Computed values

At the r2SCAN level, LiSrP in P63/mmc shows a modulus of the strontium nuclear quadrupole coupling e²Qq/h of 12.1 MHz, a highest ν<sub>NQR</sub>(Sr) of 2.02 MHz, a main component V<sub>zz</sub> of the EFG tensor at P of 1.36 ×10²¹ V/m² and an EFG asymmetry parameter η at the P site of 0.00.
At the r2SCAN level, SrPO<sub>3</sub>F in P2<sub>1</sub>/c (600 K) shows a cubic-to-harmonic force ratio in percent at classical thermal displacements of 20.
According to r2SCAN+rVV10 with HSE06 band edges, O replacing As in CdIn<sub>2</sub>GeAs<sub>4</sub> in I-42m (Δμ at the growth limit of lowest defect ΔH<sub>f</sub>) has a defect formation enthalpy with the Fermi energy at midgap of 1.55 eV.
At the r2SCAN level, K<sub>2</sub>AgSb<sub>3</sub>O<sub>9</sub> in Pn-3 shows an energy above the ground-state hull of 0.0 meV per atom, a cohesive energy of the solid of 4.10 eV/atom, a density ρ of 5.34 g cm⁻³ and a formation energy with SOC of -1.570 eV/atom.
According to r2SCAN, Ba<sub>2</sub>MgAu intermetallic in P4/mmm has a V/N of 36.4 Å³/atom.
According to r2SCAN+rVV10, LaOS (111) covered by Fe (110) (remark: this method failed a lab check: work of separation) has a W<sub>sep</sub> of 1.64 J m⁻².
At the r2SCAN level, CsRbGa<sub>2</sub>As<sub>2</sub>O<sub>7</sub> in Imm2 shows a main component V<sub>zz</sub> of the EFG tensor at As of -24.4 ×10²¹ V/m², an EFG asymmetry parameter η at the As site of 0.07, a modulus of the arsenic nuclear quadrupole coupling e²Qq/h of 184 MHz and a highest ν<sub>NQR</sub>(As) of 92.0 MHz.
According to r2SCAN+U, Mn<sub>2</sub>O(PO<sub>4</sub>) in P-1 has an energy separation to the next valence band of the same spin of 0.17 eV.
According to r2SCAN shifted to the HSE06 gap, RbSbTeO<sub>6</sub> in P312 has a n<sub>⊥c</sub> (λ = 589 nm) of 1.75 and a n<sub>c</sub>(589 nm) of 1.69.
According to r2SCAN+U, cesium copper cobalt fluoride (Cs<sub>2</sub>Cu<sub>3</sub>CoF<sub>10</sub>) in P-1 has a density of states effective mass for electrons of 5.1 mₑ, a CB effective density of states at 300 K of 2.9e+20 cm^-3, a splitting between the lowest CB and the next like-spin CB of 0.16 eV, an energy separation to the opposite-spin conduction band minimum of 2.56 eV, an effective mass of a hole (m*<sub>h</sub>) of 7.1 mₑ and a m<sub>h</sub>* (DOS) of 6.2 mₑ.
According to HSE06, copper manganese iridium oxide (CuMnIrO<sub>6</sub>) in C2/c has a max. abs. magnetic moment per Mn atom (within atomic spheres) of 2.57 μ_B, a max. abs. magnetic moment per Ir atom (within atomic spheres) of 1.09 μ_B, a max. abs. magnetic moment per Cu atom (within atomic spheres) of 0.78 μ_B and a max. abs. magnetic moment per O atom (within atomic spheres) of 0.22 μ_B.
According to AFQMC on cohesion (against r2SCAN+rVV10), CsCdAs in P4/nmm has a cohesive energy correction ΔE<sub>coh</sub> from AFQMC of -0.19 eV/atom.
At the r2SCAN level, ZnGaAl2 in P4/mmm shows an unscreened Drude plasma energy of 11.83 eV, a lowest principal unscreened plasma frequency of 11.44 eV, a lowest plasmon excitation energy of 14.73 eV, a Q<sub>LSP</sub> (−ε′/ε″) at 633 nm of 1.2, a fraction of incident sunlight absorbed by an opaque specimen of 10 % and a visible light transmittance of a 10 nm film of 7 %.
At the r2SCAN level, Mg3Au2Al5 in C2/m shows a density ρ of 5.52 g cm⁻³, a formation energy with respect to competing phases of 18 meV per atom, a cohesive energy of the solid of 3.30 eV/atom and a DOS at the Fermi level of 0.31 per eV per atom.
At the PBEsol level, In4AsP3 in Cm shows a V/N of 26.1 Å³/atom.
According to r2SCAN+U shifted to the HSE06 gap, MgTiW(PO<sub>4</sub>)<sub>3</sub> in Cc has a calculated E<sub>onset</sub> − E<sub>g</sub> of 0.17 eV, a direct absorption edge (α = 10 μm⁻¹) of 4.82 eV, an α at 589 nm (direct transitions only) of 1.5 per μm and an ideal PCE at 0.5 μm absorber thickness (direct transitions only) of 12.7 %.